We ran HSE06 on a (001)-oriented B24CMg2 surface (space group P-4n2) (terminated by Mg over 2 B, from the bulk band edges) and found that its surface IP is 5.6 eV. When TlClO4 (thallium(I) perchlorate) (space group Pnma) is calculated with r2SCAN shifted to the HSE06 gap with spin–orbit coupling, the direct optical absorption onset E_onset at 1 μm⁻¹ is 6.15 eV, the calculated onset energy in excess of the band gap Eg is 0.23 eV, the direct optical absorption onset E_onset at 10 μm⁻¹ is 6.32 eV, the α_dir(589 nm) is 0.00 per μm and the ideal solar conversion efficiency of a 0.5 micron thick PV cell without phonon-assisted absorption is 0.0 %. We ran r2SCAN on BeCdSn2P4 (space group I-4) (remark: signs depend on the cell's orientation) and found that its NLO coefficient d14 is -57.3 pm/V and its NLO coefficient d31 is -22.3 pm/V. When Al2Cu2Zr (space group I4/mmm) is calculated with r2SCAN, the imaginary dielectric function ε2 (interband only) at 0.5 eV is 44, the imaginary dielectric function ε2 (interband only) at 0.75 eV is 40, the imaginary dielectric function ε2 (interband only) at 1 eV is 28, the imaginary dielectric function ε2 (interband only) at 1.25 eV is 18, the imaginary dielectric function ε2 (interband only) at 1.5 eV is 16 and the imaginary dielectric function ε2 (interband only) at 2 eV is 21. We ran r2SCAN+rVV10 shifted to the HSE06 gap on Br2I4Pb3 (space group R-3m) and found that its direct optical absorption onset E_onset at 1 μm⁻¹ is 3.30 eV, its calculated onset energy in excess of the band gap Eg is 0.40 eV, its direct optical absorption onset E_onset at 10 μm⁻¹ is 3.80 eV, its α_dir(589 nm) is 0.00 per μm and its ideal solar conversion efficiency of a 0.5 micron thick PV cell without phonon-assisted absorption is 2.8 %. When Cs2TiF6 (cesium hexafluorotitanate) (space group P-3m1) is calculated with r2SCAN with spin–orbit coupling, the spin splitting ΔEVB is 0.00 meV, the valence-band linear Rashba/Dresselhaus spin-splitting coefficient is 0.00 eV Å, the CB spin splitting is 0.00 meV and the conduction-band spin-splitting coefficient α is 0.00 eV Å. When mobile holes (h⁺) in BCu2GaS4 (space group I-4) is calculated with HSE06 with spin–orbit coupling, the (S²σ/τ)_max at room temperature is 23 ×10¹⁰ W/(m K² s), the (S²σ/τ)_max at T = 600 K is 56 ×10¹⁰ W/(m K² s) and the (S²σ/τ)_max at T = 900 K is 73 ×10¹⁰ W/(m K² s). We ran r2SCAN on a Te-for-Br substitution (Te_Br) (next to 3 Pb) in a sheet of Br6CaPb2 (1 in 18) (remark: doubtful) and found that its EA is 6.2 eV. When ordered Ba1.5Sr1.5Ga2 (space group Amm2) is calculated with r2SCAN, the ρλ product along the least favorable axis is 58.0 ×10⁻¹⁶ Ω m² and the current spin polarization is 22 %. We ran r2SCAN with spin–orbit coupling on AgCs2NbSe4 (space group Fddd) and found that its spin splitting ΔEVB is 0.00 meV, its valence-band linear Rashba/Dresselhaus spin-splitting coefficient is 0.00 eV Å, its CB spin splitting is 0.00 meV and its conduction-band spin-splitting coefficient α is 0.00 eV Å. We ran r2SCAN+rVV10 with HSE06 band edges on P41212 SiO2(100) on P63/mmc LaSeF(10-10) and found that its barrier height for holes going from SiO2 to LaSeF is -4.36 eV and its barrier height for electrons going from LaSeF to SiO2 is 0.75 eV. When NiZn5 (space group Amm2) is calculated with r2SCAN, the volume-normalized absorption cross section of a small nanosphere in water (400–700 nm) is 11 μm²/μm³ and the volume-normalized absorption cross section of a small nanosphere in water (700–1350 nm) is 5.1 μm²/μm³.